Computed values

Task: estimate the PBEsol result for Hf$_2$Ni$_2$GaBi (I$\bar{4}$2d).
Answer: unit cell volume 431.6 Å³ and number of atoms in the cell 24

Task: estimate the r2SCAN result for Y$_2$P$_4$O$_{13}$ (C222$_1$).
Answer: volume of the unit cell 1050 Å³ and number of formula units Z 4

Task: estimate the SevenNet-0 (machine-learned potential) result for CoPd$_4$ (C2/m).
Answer: cell volume 148.1 Å³, number of formula units Z 2 and volume per atom 14.81 Å³

Q: What does PBEsol give for MnSn$_2$TaO$_8$ (Cmm2)?
A: The unit cell volume is 279.8 Å³ and the number of formula units Z is 2.

Q: What does PET-MAD-S 1.6 (machine-learned potential) give for TaVO$_5$ (P2/m)?
A: The cell volume (14 atoms) is 172.0 Å³.

Task: estimate the PBEsol result for Mg$_2$CdCaS$_4$ (Cm).
Answer: volume of the conventional unit cell (Z = 2) 398.4 Å³

Task: estimate the SevenNet-0 (machine-learned potential) result for strontium orthogermanate (Fddd).
Answer: cell volume V (Z = 8) 927.6 Å³

Task: estimate the r2SCAN result for LaTbMgAl (F$\bar{4}$3m).
Answer: unit cell volume (16 atoms) 433.1 Å³

Task: estimate the r2SCAN+rVV10 result for Nb$_3$TeBr$_3$Cl$_4$ (P3m1).
Answer: cell volume 284.2 Å³ and number of formula units Z 1

Task: estimate the r2SCAN+D3(BJ) result for Re2SnS6 (P3m1).
Answer: volume of the conventional unit cell 175.3 Å³ and number of formula units Z 1

Q: What does PBE0 give for Sr4GeSI2 (P2/m)?
A: The volume of the unit cell is 286.3 Å³ and the number of formula units Z is 1.

Task: estimate the PET-OMat-S (machine-learned potential) result for strontium selenide (Fm$\bar{3}$m).
Answer: conventional cell volume (8 atoms) 250.6 Å³

Q: What does PBEsol give for Al$_3$GaSi$_2$O$_{10}$ (Pnn2)?
A: The cell volume (32 atoms) is 352.1 Å³ and the volume per atom is 11.00 Å³.

Task: estimate the r2SCAN result for Cd6Te5Se (Cm).
Answer: unit cell volume 819.3 Å³ and number of atoms in the cell 24

Task: estimate the r2SCAN result for BaCoN (P6$_3$/mmc).
Answer: unit cell volume 383.4 Å³, number of atoms in the cell 18 and volume per atom 21.30 Å³

Q: What does r2SCAN give for Na13Ac3C2P2 (P4/mmm)?
A: The volume of the conventional unit cell is 687.0 Å³ and the number of formula units Z is 1.

Q: What does TM give for MgCd (P4/mmm)?
A: The unit cell volume is 40.89 Å³ and the number of formula units Z is 1.

Q: What does r2SCAN give for RbMgH$_2$F (P4/mmm)?
A: The volume of the conventional unit cell (5 atoms) is 68.15 Å³.

Q: What does PBEsol give for zirconium germanate (I4$_1$/amd)?
A: The volume of the unit cell (24 atoms) is 281.8 Å³.

Q: What does r2SCAN give for Cu$_2$HgGeSe$_2$Te$_2$ (C2)?
A: The unit cell volume is 830.0 Å³ and the number of formula units Z is 4.

Task: estimate the r2SCAN result for Pd$_3$PtIn (P$\bar{1}$).
Answer: volume of the conventional unit cell 158.2 Å³ and number of atoms in the cell 10

Task: estimate the HSE06 result for Nb$_3$Ta$_2$Mo$_2$ (R$\bar{3}$m).
Answer: unit cell volume (hexagonal axes, 21 atoms) 358.8 Å³

Q: What does r2SCAN give for Gd2Te2Se (R-3m)?
A: The volume of the unit cell (hexagonal axes) is 510.5 Å³, the number of atoms in the cell is 15 and the volume per atom is 34.03 Å³.

Q: What does r2SCAN give for magnesium boron nitride (P4/mmm)?
A: The volume of the conventional unit cell (7 atoms) is 74.29 Å³ and the volume per atom is 10.61 Å³.

Task: estimate the PBEsol+D3 result for MgCdSe$_2$ (P3m1).
Answer: unit cell volume 105.7 Å³ and number of formula units Z 1

Q: What does r2SCAN give for Ba$_{24}$Nb$_{15}$O$_{60}$(SO$_4$) (R3m)?
A: The volume of the conventional unit cell (hexagonal axes) is 5401 Å³ and the number of formula units Z is 3.

Task: estimate the r2SCAN result for Ca$_2$Ni$_3$AuGe$_4$ (P$\bar{4}$m2).
Answer: unit-cell volume (Z = 1) 170.1 Å³ and volume per atom 17.01 Å³

Task: estimate the r2SCAN result for Mn$_3$Cu (P4/nmm).
Answer: unit cell volume 109.9 Å³, number of atoms in the cell 8 and volume per atom 13.74 Å³

Q: What does PBE give for Gd2Ir3Ga (R-3m)?
A: The volume of the conventional unit cell (hexagonal axes, Z = 3) is 330.5 Å³.

Task: estimate the vdW-DF3-opt2 result for zirconium(IV) chloride (P2/c).
Answer: conventional cell volume (10 atoms) 268.7 Å³

Q: What does PBEsol give for PbTiO3 (I4/mcm)?
A: The volume of the conventional unit cell (Z = 4) is 241.1 Å³.

Q: What does PBEsol give for Sc$_2$Cu$_2$C (R$\bar{3}$m)?
A: The cell volume V (hexagonal axes, Z = 3) is 224.1 Å³.